* Al$_{2}$O$_{7}$Sb$_{2}$Sr (space group R32), (11$\bar{2}$0) slab: r²SCAN+rVV10 surface semilocal ionisation energy 6.32 eV, surface semilocal electron affinity 2.68 eV
* TlIn2GaO4(OH)4 (space group P21), (001) surface: r²SCAN+rVV10 surface semilocal ionisation energy 7.30 eV, surface semilocal electron affinity 5.36 eV
* MoO$_{32}$Sn$_{4}$Ti$_{6}$W$_{3}$ (space group P1), (001) slab: DFT-r2SCAN (remark: from the mean of two unlike faces) surface semilocal ionisation energy 8.90 eV, surface semilocal electron affinity 6.89 eV